Calculated properties

HSE predicts that the rubidium tantalum niobium oxide Rb2TaNbO6 [Ima2, orthorhombic] has a theoretical direct band gap of 4.93 eV.